First-principles data

compound; space group; system; functional; remark; result
Al₄In₂Y₃; C2/m; -; r2SCAN meta-GGA; -; "plasma frequency 3.67 eV; rms Fermi velocity 5.57 ×10⁵ m/s; resistivity times mean free path 22.4 ×10⁻¹⁶ Ω m²; lowest plasma frequency 3.33 eV; highest plasma frequency 4.07 eV; resistivity times mean free path along best axis 19.1 ×10⁻¹⁶ Ω m²"
SiSBr₂; C2/c; -; HSEsol; -; volume 33 Å³/atom
IrCe₂Ge; P2₁/m; -; SevenNet-0 (machine-learned potential); -; volume 24 Å³/atom
maricite-type FeNaPO₄; -; evaluated at temperature T = 600 K; r2SCAN+U; -; "frequency below which heat is carried in 100 nm grains (50%) 83 cm-1; frequency below which heat is carried in 100 nm grains (90%) 274 cm-1"
Cu₆BaTe₆S; P2; -; HSE06 hybrid DFT; -; calculated band gap 0.2 eV
PaCa₃Na₂S₆; C2/m; -; r2SCAN meta-GGA; -; "field gradient Vzz (Na) 0.107 ×10²¹ V/m²; field gradient's asymmetry (Na) 0.22; quadrupole coupling size (Na) 0.268 MHz; highest NQR line (Na) 0.135 MHz"
CrAg₃Cl₈; C222; -; r2SCAN+U+rVV10; -; "magnetisation 0.071 T; spin polarisation at Fermi level 53 %"
Ni₄Sb; I4/m; -; r2SCAN meta-GGA; -; "mean Bader charge (Ni) -0.08 e; mean Bader charge (Sb) 0.31 e"
Co₂Si in contact with ZnSe(001); -; -; r2SCAN with HSE06 band edges; "this method failed a lab check: a barrier's change between two contacts on one III–V crystal; this method failed a lab check: a barrier's change between two nitrides or other such compounds on Si or Ge"; "electron barrier 1.43 eV; hole barrier 0.86 eV"
Zr₃ScC₂Te₂; P3m1; -; r2SCAN meta-GGA; -; states at the Fermi level 0.35 per eV per atom
Cs₃OCl; Pnma; -; r2SCAN + spin-orbit coupling; -; "valence spin splitting 0.00 meV; valence spin splitting coefficient α 0.00 eV Å; conduction spin splitting 0.00 meV; conduction spin splitting coefficient α 0.00 eV Å"
CsHSe; R3m; (11-20) surface, 8.4 Å film; HSE06 hybrid DFT; -; surface ionization energy 4.9 eV
ScRhF6; R-3; -; r2SCAN meta-GGA; -; "highest phonon frequency 670 cm-1; highest longitudinal phonon frequency at gamma 670 cm-1; mean phonon frequency 307 cm-1; Debye temperature of the mean phonon frequency 590 K; widest phonon gap 79 cm-1; zero point energy 57.2 meV/atom"
F-43m ZnSe(110) on P-4m2 InGaP2(100) [zincblende (110)]; -; -; r2SCAN+rVV10; -; "work of separation 1.44 J/m²; shortest distance across 2.32 Å; interface dipole -0.16 eV"
a-InYO₃ on 4H-SiC; -; -; r2SCAN with hybrid band edges; a learned potential made the glass; hole barrier 1.96 eV
amorphous Al57Si31Ge12 oxide; -; -; r2SCAN with HSE06's shift; a learned potential made the glass; "calculated Tauc gap 5.192 eV; refractive index at 633 nm 1.612"
BaKB₅O₉; P2₁/c; evaluated at temperature T = 300 K; r2SCAN meta-GGA; -; "median speed (heat carriers along the worst direction) 1.5 km/s; median lifetime (heat carriers along the worst direction) 6.8 ps"
PtCaP; I4₁md; -; r2SCAN meta-GGA; -; "states at Fermi level with spin-orbit coupling 0.32 per eV per atom; cohesive energy with spin-orbit coupling 4.79 eV/atom"
R-3m Sr3P2O8(01-12) on Ia-3 Lu2O3(110); -; -; r2SCAN+rVV10 with HSE06 band edges; -; "valence offset (film less substrate) -1.02 eV; conduction offset (film less substrate) 0.80 eV"
Sr3V2O8; R-3m; -; r2SCAN+U; -; bulk modulus 91 GPa
ZnRu₂YLa; Imm2; Ru-99 Mossbauer data; r2SCAN meta-GGA; -; "isomer shift against Ru metal (Ru) 0.03 mm/s; quadrupole coupling (Ru) -0.73 mm/s; field gradient Vzz (Ru) -9.41 ×10²¹ V/m²; field gradient's asymmetry (Ru) 0.46"
Zn₂GeSiP₄; I4̄; -; r2SCAN+D3(BJ)-ATM; -; static dielectric constant 12
Hg₂Ge₂P₃As; C2; substitutional N impurity at the P site (site 2 of 2), 1-in-12 replacement; DFT-LDA; doubtful: it includes the strain energy of another functional's geometry; substitution energy 0.8 eV
Mo₂V; Cmcm; -; r2SCAN meta-GGA; -; "unscreened plasma energy of free electrons 7.07 eV; least unscreened plasma energy over polarisations 6.51 eV; lowest plasmon 11.12 eV; plasmonic quality −ε1/ε2 at 633 nm 0.03; sunlight absorbed by an opaque piece 34 %; daylight through a 10 nm film 14 %"
Heusler Rh2MnGe; Fm-3m; -; SCAN; -; formation energy -0.6 eV/atom
HfY₂O₅; Pnma; -; r2SCAN meta-GGA; -; "elastic constant (C11) 219 GPa; elastic constant (C12) 85.3 GPa; elastic constant (C13) 72.8 GPa; elastic constant (C22) 238 GPa; elastic constant (C23) 99.5 GPa; elastic constant (C33) 212 GPa"
IrBaNaH₆; F4̄3m; -; r2SCAN meta-GGA; signs depend on the cell's orientation; piezoelectric strain coefficient (d14) -39.0 pC/N
RhAsS; Pmn2₁; -; r2SCAN meta-GGA; -; "nearest neighbours (As–S) 2.31 Å; nearest neighbours (Rh–S) 2.39 Å"
Cd₄Te₃Se; Pmm2; -; strained cells' stresses (r2SCAN+rVV10); -; longitudinal modulus, as AMSET was given it 63 GPa
Föppl-structure Li₂O₂; -; substitutional N impurity at the O site, atomic chemical potentials pinned by the products of host decomposition; r2SCAN with HSE06 band edges; -; formation energy with Fermi level in mid gap 3.67 eV
germanium-arsenic-selenium glass (44 at.% Ge, 21 at.% As and 35 at.% Se); -; -; r2SCAN+rVV10; a learned potential made the glass; "mean Born charge (As) -0.44 e; mean Born charge (Ge) 1.72 e; mean Born charge (Se) -1.95 e"
SrCaNi4; F-43m; -; r2SCAN meta-GGA; -; "shear modulus 37 GPa; Young's modulus 97 GPa"